r2SCAN meta-GGA predicts that Ba1 O8 P2 Sr2 (R3̄m) (remark: without LO-TO splitting) has a highest zone-center phonon frequency of 1047 cm-1. r2SCAN meta-GGA gives half-Heusler LuNiSb (F-43m) (at 600 K) a frequency below which heat is carried in 100 nm grains (50%) of 75 cm-1 and a frequency below which heat is carried in 100 nm grains (90%) of 149 cm-1. r²SCAN+rVV10 predicts that Ru(101̄0) deposited on BPO₄(100) has a shortest distance across of 2.24 Å and an interface dipole of 0.87 eV. r2SCAN meta-GGA predicts that Zr3S (I-4) has a bulk modulus of 121 GPa.